Computed values

Calculations on MnCo (space group Pmma) (-0.5% biaxial strain in the (001) plane) with WC yield an electronic DOS in a window of about ±0.2 eV centered on the Fermi energy of 0.938 states/eV per atom and a Fermi velocity averaged over the Fermi surface of 2.880 10⁵ m/s. Calculations on Tb2Fe3Si5 (space group P4/mnc) with DFT-r2SCAN yield a shortest Fe–Si bond length of 2.31 Å and a shortest Tb–Si bond length of 2.75 Å. With DFT-r2SCAN, we obtain for Ag2CdO4 (space group I41/amd) (calculated at 600 K) an a-axis lattice thermal conductivity of a single 100 nm grain of 7.5 W m⁻¹ K⁻¹, a lattice thermal conductivity along the b axis within a single 100 nm grain of 7.5 W m⁻¹ K⁻¹ and a κL along c in a single 100 nm grain of 0.81 W m⁻¹ K⁻¹. With r²SCAN+rVV10, we obtain for NiNF (space group P-3m1) a magnetic moment per atom of 0.33 μB/atom. With r²SCAN+rVV10, we obtain for Pnma PdGe(011) on P4/mmm TiAl(101) an interfacial work of separation of 2.65 J/m2, a smallest cross-interface atomic separation of 2.42 Å and a contact potential difference Φ(film) − Φ(substrate) of 0.35 eV. With r²SCAN+rVV10, we obtain for a cubic SrF2 (111)/t-ZrO2 (101) junction an interfacial work of separation of 0.989 J/m2, a smallest cross-interface atomic separation of 2.11 Å and an interface dipole of -1.29 eV. With r²SCAN+rVV10 shifted to the HSE06 gap, we obtain for C4H8Br4O2Sn (space group Pbcn) an optical absorption edge at 1 μm⁻¹ (direct transitions only) of 3.39 eV, a calculated absorption edge offset above Eg of 0.15 eV, an optical absorption edge at 10 μm⁻¹ (direct transitions only) of 3.90 eV, a direct absorption coefficient at 589 nm of 0.00 per μm and an ideal solar cell efficiency for a 0.5 μm thick absorber with direct absorption only of 1.8 %. Calculations on Nb2Ir2InSb (space group I-42d) with HSE06 + spin-orbit coupling yield an undoped Seebeck coefficient at 600 K in the density-of-states scattering model of -204 μV/K and an undoped Seebeck coefficient at 900 K in the density-of-states scattering model of -204 μV/K. Calculations on MgRh2AgB (space group P4/mmm) with DFT-HSE06 yield an electronic DOS in a window of about ±0.2 eV centered on the Fermi energy of 0.099 states/eV per atom. Calculations on BaRu2Ge2 (space group Fddd) with DFT-r2SCAN yield a mass density of 7.45 g/cm3, a decomposition energy (negative if stable) of -125 meV per atom, an atomisation energy per atom of 5.02 eV/atom and a D(EF) of 0.27 per eV per atom. Calculations on the (100) surface of Ba2FeGe2O7 (space group P-421m) (ending in Ba over O and GeO, from the bulk band edges) with DFT-HSE06 yield a surface electron affinity (EA) of -0.32 eV. With DFT-PBEsol, we obtain for KB6 (potassium hexaboride) (space group Pm-3m) an electronic DOS in a window of about ±0.2 eV centered on the Fermi energy of 0.255 states/eV per atom, a polycrystalline shear modulus in the Voigt-Reuss-Hill approximation of 102.1 GPa, a Young's modulus E in the Hill approximation of 245.5 GPa, a c11 of 335.1 GPa, a c12 of 38.72 GPa and a c44 of 79.25 GPa. With r²SCAN+D3(BJ), we obtain for HgB2C8P8 (space group P-3m1) a cell volume per atom of 23.8 Å3/atom. With DFT-r2SCAN, we obtain for Sc5CoAu2 (space group Pbam) a shortest Sc–Co bond length of 2.32 Å and a shortest Sc–Au bond length of 2.78 Å. Calculations on HfZr2Pd4As4 (space group Pm) with DFT-r2SCAN yield a C44 of 57.0 GPa, a C55 of 50.3 GPa, a C66 of 71.1 GPa, a C15 of 1.3 GPa, a C25 of 1.8 GPa and a C35 of 5.7 GPa. With BEEF-vdW, we obtain for Sr2TaNO3 (space group Immm) (pressurized to 6 GPa) a calculated smallest direct gap of 0.736 eV. With DFT-r2SCAN, we obtain for BiCu2O4 (space group I41/a) a shortest Bi–O bond length of 2.47 Å. Calculations on Cu2NiSnO4 (space group P2/m) with r²SCAN+U yield a b-axis hole effective mass of 1.4 m_0, an effective mass of holes at 6° to the a-axis of 1.8 m_0 and a mh* (6° from c*) of 5.0 m_0. With r²SCAN+rVV10+SOC, we obtain for an atomically thin sheet of PbAt2 (space group R-3m) (3L) an energy of cleavage of 0.24 J/m2. Calculations on a nearest-neighbor Y_{Ti}–Mg_{Ti} pair in anatase titanium dioxide with DFT-r2SCAN (remark: the host may rearrange around Mg_Ti–Y_Ti(0)) yield an acceptor level (0/-) above Ev of 0.60 eV. Calculations on In2Al2SbAs3 (space group P-4m2) with DFT-PBEsol yield a lowest zone-center optical phonon frequency (negative if imaginary) of 36.98 cm⁻¹. With r²SCAN + spin-orbit coupling, we obtain for electrons in TlTmS2 (space group R-3m) a S at carrier concentration 1e+18 cm⁻³ and T = 600 K of -676 μV/K, a S at carrier concentration 1e+19 cm⁻³ and T = 600 K of -478 μV/K, a S at carrier concentration 1e+20 cm⁻³ and T = 600 K of -283 μV/K and a S at carrier concentration 1e+21 cm⁻³ and T = 600 K of -109 μV/K. With r²SCAN+rVV10, we obtain for Ba2Mg2Bi3 (space group C2/m) a C46 of -0.9 GPa. Calculations on Rh2VO6 (space group P42/mnm) with DFT-r2SCAN yield a bulk modulus B0 of 259 GPa.